{"compound": "PbGe4", "space_group": "I-4m2", "method": "MACE-MPA-0 (machine-learned potential)", "volume of the unit cell (Z = 4) [Å³]": 532.7}
{"compound": "In2Li3Pb", "space_group": "P-3m1", "method": "DFT-r2SCAN", "unit cell volume [Å³]": 121.0, "number of formula units Z": 1, "volume per atom [Å³]": 20.17}
{"compound": "BiCoSi2", "space_group": "P-1", "method": "r2SCAN+rVV10", "unit cell volume [Å³]": 1313, "number of atoms in the cell": 72, "volume per atom [Å³]": 18.23}
{"compound": "Au3PdSn6", "space_group": "P3m1", "method": "MACE-MPA-0 (machine-learned potential)", "volume of the unit cell [Å³]": 244.9, "number of atoms in the cell": 10}
{"compound": "Cl3Ga5Hf9InN9S3", "space_group": "P-3", "method": "r2SCAN+rVV10", "unit cell volume [Å³]": 1008, "number of atoms in the cell": 60}
{"compound": "CaCuMgS3", "space_group": "P-62m", "method": "BLYP", "cell volume V [Å³]": 268.3, "number of formula units Z": 2}
{"compound": "In5As4P", "space_group": "Imm2", "method": "SCAN+rVV10", "cell volume [Å³]": 549.6, "number of atoms in the cell": 20}
{"compound": "LaCuZnGa2", "space_group": "I-4m2", "method": "MACE-MPA-0 (machine-learned potential)", "volume of the conventional unit cell [Å³]": 194.1, "number of formula units Z": 2, "volume per atom [Å³]": 19.41}
{"compound": "PbSn", "space_group": "Pmma", "method": "WC", "unit cell volume (Z = 2) [Å³]": 154.5, "volume per atom [Å³]": 38.62}
{"compound": "GeLi8O6", "space_group": "R-3", "method": "PET-OMat-S+D3(BJ) (machine-learned potential)", "cell volume (hexagonal axes, Z = 3) [Å³]": 353.8}
{"compound": "In4Lu2O9", "space_group": "P63cm", "method": "DFT-r2SCAN", "unit cell volume (30 atoms) [Å³]": 404.4}
{"compound": "O5Ru4", "space_group": "Cmcm", "method": "PET-OMat-S (machine-learned potential)", "volume of the unit cell [Å³]": 383.5, "number of atoms in the cell": 36}
{"compound": "CuW2", "space_group": "Fm-3m", "method": "PET-OMat-S (machine-learned potential)", "cell volume V [Å³]": 197.3, "number of atoms in the cell": 12, "volume per atom [Å³]": 16.44}
{"compound": "BaMn2Bi2", "space_group": "I4/mmm", "method": "HISS", "unit cell volume (10 atoms) [Å³]": 311.4}
{"compound": "As2BaCa2O8", "space_group": "R-3m", "method": "DFT-HSE06", "unit cell volume (hexagonal axes, 39 atoms) [Å³]": 528.5, "volume per atom [Å³]": 13.55}
{"compound": "Fe3LiN", "space_group": "Pm-3m", "method": "DFT-r2SCAN", "cell volume (5 atoms) [Å³]": 56.05}
{"compound": "ZnAs2 (zinc diarsenide)", "space_group": "Pna21", "method": "HSEsol+SOC", "cell volume (12 atoms) [Å³]": 274.8}
{"compound": "Au4Bi4Sr", "space_group": "I4/m", "method": "DFT-r2SCAN", "volume of the unit cell (18 atoms) [Å³]": 496.6}
{"compound": "Cd2GeO6Sn", "space_group": "R3", "method": "PET-OMat-S (machine-learned potential)", "conventional cell volume (hexagonal axes) [Å³]": 356.7, "number of formula units Z": 3}
{"compound": "ordered Zr0.5Ti0.5S2", "space_group": "P-4m2", "method": "MACE-MPA-0 (machine-learned potential)", "volume of the unit cell [Å³]": 115.3, "number of atoms in the cell": 6}
{"compound": "MgNi4O8", "space_group": "R-3m", "method": "DFT-PBEsol", "cell volume V (hexagonal axes) [Å³]": 396.0, "number of formula units Z": 3, "volume per atom [Å³]": 10.15}
{"compound": "Pb3CdTe4", "space_group": "R-3m", "method": "MACE-MPA-0 (machine-learned potential)", "unit cell volume (hexagonal axes) [Å³]": 806.3, "number of formula units Z": 3}
{"compound": "AlAuIN", "space_group": "R3m", "method": "DFT (LDA)", "remark": "doubtful: it relaxed to a cell whose proportions differ from the given one's by over 8%", "unit cell volume (hexagonal axes, Z = 3) [Å³]": 224.4}
{"compound": "Pd (palladium)", "space_group": "Fm-3m", "method": "DFT-r2SCAN", "conventional cell volume (4 atoms) [Å³]": 60.32, "volume per atom [Å³]": 15.08}
{"compound": "triclinic ruthenium tetraphosphide", "method": "BEEF-vdW", "unit cell volume (15 atoms) [Å³]": 238.0}
{"compound": "Al2LaO6Y", "space_group": "P-3m1", "method": "DFT-PBE", "conventional cell volume (10 atoms) [Å³]": 128.8}
{"compound": "K2PdBr3Cl", "space_group": "Amm2", "method": "DFT-PBEsol", "cell volume [Å³]": 445.6, "number of atoms in the cell": 14}
{"compound": "BrCe2ClO2", "space_group": "P4mm", "method": "r2SCAN+U", "conventional cell volume [Å³]": 121.4, "number of atoms in the cell": 6}
{"compound": "Al2TaW", "space_group": "P3m1", "method": "PET-MAD-S 1.6 (machine-learned potential)", "unit cell volume [Å³]": 195.6, "number of formula units Z": 3}
{"compound": "zinc-blende gallium mononitride", "space_group": "F-43m", "method": "PET-OMat-S (machine-learned potential)", "unit-cell volume [Å³]": 94.06, "number of formula units Z": 4}
{"compound": "Ge2I5Tl", "space_group": "I4/mcm", "method": "r2SCAN+rVV10", "volume of the conventional unit cell (32 atoms) [Å³]": 1141}
{"compound": "Cu3Sr", "space_group": "R-3m", "method": "DFT-HSE06", "volume of the unit cell (hexagonal axes) [Å³]": 247.8, "number of formula units Z": 3}